Simulation summary

Y2AlN3 (space group Immm); DFT (r2SCAN); unit-cell volume (Z = 2): 152.9 Å³
La3Si (space group Pnma); DFT (r2SCAN); unit-cell volume: 527.0 Å³; number of atoms in the cell: 16; volume per atom: 32.94 Å³
Zr4NbN5 (space group R-3m); DFT (PBEsol); unit-cell volume (hexagonal axes, Z = 3): 345.7 Å³
Ruddlesden–Popper Ba3Zr2O7; MACE-MPA-0 (machine-learned potential); unit-cell volume: 400.9 Å³; number of formula units Z: 2
CaZn2Sb2 (space group P-3m1); r²SCAN+rVV10; unit-cell volume (5 atoms): 125.5 Å³
NpB6O12 (space group P1); r²SCAN+rVV10; unit-cell volume (19 atoms): 211.7 Å³
Ir3Co4 (space group P-1); MACE-MPA-0 (machine-learned potential); unit-cell volume: 176.6 Å³; number of atoms in the cell: 14
AgIn2AsTe2 (space group I-4m2); r²SCAN+rVV10; unit-cell volume: 379.4 Å³; number of formula units Z: 2; volume per atom: 31.62 Å³
Mn2FeCo4Ni5 (space group Pmm2); MACE-MPA-0 (machine-learned potential); unit-cell volume (12 atoms): 136.1 Å³
tetragonal Pt2Si; DFT (LDA); unit-cell volume (6 atoms): 90.26 Å³
Ta4Nb4Ru (space group I4/mmm); DFT (r2SCAN); unit-cell volume: 312.8 Å³; number of atoms in the cell: 18
WNbS4 (space group P-6m2); GFN1-xTB (tight binding); unit-cell volume: 100.8 Å³; number of atoms in the cell: 6
Cd3HgSTe3 (space group P3m1); PET-OMat-S+D3(BJ) (machine-learned potential); unit-cell volume: 258.4 Å³; number of formula units Z: 1; volume per atom: 32.31 Å³
cubic double perovskite Ba2UZnO6; DFT (r2SCAN); unit-cell volume (40 atoms): 592.4 Å³; volume per atom: 14.81 Å³
Mn3Ni9Cd8In (space group Pm); DFT (r2SCAN); unit-cell volume: 349.0 Å³; number of formula units Z: 1
Nb9O21(PO4) (space group C2); DFT (r2SCAN); unit-cell volume (70 atoms): 939.4 Å³
Ta4Mo (space group R-3m); DFT (r2SCAN); unit-cell volume (hexagonal axes, 15 atoms): 262.1 Å³
wurtzite GaP (space group P63mc); GFN1-xTB (tight binding); unit-cell volume (Z = 2): 90.14 Å³
MgZn (space group P-6m2); PET-OMAD-S (machine-learned potential); unit-cell volume: 35.47 Å³; number of formula units Z: 1
SrAg2S2 (space group P-3m1); DFT (PBEsol); unit-cell volume: 106.3 Å³; number of atoms in the cell: 5
zircon-type YCrO4; DFT (r2SCAN); unit-cell volume (Z = 4): 316.1 Å³
Mn6ZnSnC2 (space group P4/mmm); DFT (PBEsol); unit-cell volume (Z = 1): 110.6 Å³
ordered In0.2Al0.8N (space group Cmc21); hybrid DFT (HSE06); unit-cell volume (40 atoms): 451.2 Å³
ordered Zn0.75Hg0.25Te (space group R3m); Stillinger-Weber (force field); unit-cell volume (hexagonal axes): 710.8 Å³; number of atoms in the cell: 24; volume per atom: 29.62 Å³
Ru12Al2Ga (space group I4/m); DFT (r2SCAN); unit-cell volume (Z = 2): 411.0 Å³
CaSeO3 (space group Pnma); r²SCAN+rVV10; unit-cell volume: 283.2 Å³; number of atoms in the cell: 20
rutile HfO2 (space group P42/mnm); DFT (PBEsol); unit-cell volume (6 atoms): 74.02 Å³; volume per atom: 12.34 Å³
Pb2WO4F2 (space group Aea2); DFT (r2SCAN); unit-cell volume (Z = 4): 533.2 Å³; volume per atom: 14.81 Å³
Y2NbVSe8 (space group I-4); revTPSS; unit-cell volume: 615.2 Å³; number of atoms in the cell: 24
ordered In0.5Ga0.5P0.5As0.5 (space group P2221); vdW-DF3-opt2; unit-cell volume (8 atoms): 195.9 Å³
HfV6Ge6 (space group P6/mmm); DFT (PBEsol); unit-cell volume: 189.0 Å³; number of atoms in the cell: 13
NbSi (space group P213); DFT (PBEsol); unit-cell volume (Z = 4): 125.9 Å³